First-principles data

TiSnSe4 (space group P2/m) by LDA -> unit-cell volume (Z = 1) 135.8 Å³, volume per atom 22.63 Å³
SnHfO4 (space group P-4m2, tetragonal) by r2SCAN -> unit-cell volume 67.46 Å³, number of atoms in the cell 6
V4BaNa2N8 (space group I4/mmm, tetragonal) by r2SCAN -> unit-cell volume (Z = 2) 404.4 Å³
RbBa2Sr2Ca2H5S4 (space group I4/mmm) by r2SCAN -> unit-cell volume (Z = 2) 745.6 Å³
AuNiIr4 (space group P4/mmm, tetragonal) by PBEsol -> unit-cell volume (6 atoms) 83.97 Å³, volume per atom 13.99 Å³
TlMo3Te3 (space group P6_3/m, hexagonal) by PBEsol -> unit-cell volume 350.8 Å³, number of atoms in the cell 14
hcp Tl by PBEsol -> unit-cell volume (2 atoms) 56.96 Å³, volume per atom 28.48 Å³
CoCa2SbO6 (space group P2_1/c, monoclinic) by r2SCAN+U -> unit-cell volume (Z = 2) 231.4 Å³
Al3Cu2IrHf3 (space group P-62m, hexagonal) by r2SCAN -> unit-cell volume (9 atoms) 148.0 Å³, volume per atom 16.44 Å³
Cu2Ba4AsP (space group P2/m, monoclinic) by PBEsol -> unit-cell volume 281.7 Å³, number of atoms in the cell 8
perovskite KMgF3 (space group Pm-3m) by HSE06 -> unit-cell volume (5 atoms) 64.25 Å³
ZnAgTe2 (space group I-42d, tetragonal) by r2SCAN -> unit-cell volume (Z = 4) 475.7 Å³, volume per atom 29.73 Å³
LuSc3O6 (space group P3m1, trigonal) by optPBE-vdW -> unit-cell volume 117.7 Å³, number of atoms in the cell 10
PbTi3C2 (space group P6_3/mmc, hexagonal) by r2SCAN -> unit-cell volume (Z = 2) 164.3 Å³
NiPdTe4 (space group C2/m, monoclinic) by PBE -> unit-cell volume 289.7 Å³, number of formula units Z 2
NaCl-type CaTe by r2SCAN -> unit-cell volume (8 atoms) 259.7 Å³